orthorhombic Y3Ag2HgMg3 in Amm2, #38 by DFT-PBEsol → conventional cell volume (18 atoms) 410.9 Å³
orthorhombic MgTiZrPd in Cmm2, #35 by PET-OMat-S (machine-learned potential) → conventional cell volume 151.8 Å³, number of formula units Z 2
Rb2UO4 in I4/mmm by DFT-HSE06 → conventional cell volume 266.0 Å³, number of formula units Z 2
trigonal ZrTiInN in P-3m1, #164 by DFT-HSE06 → conventional cell volume 126.2 Å³, number of atoms in the cell 8, volume per atom 15.78 Å³